Computed values

Sr4SbTe2Cl (100) surface (No. 139), 6.5 Å film
functional: PBEsol+D3(BJ)
surface ionization energy: 3.65 eV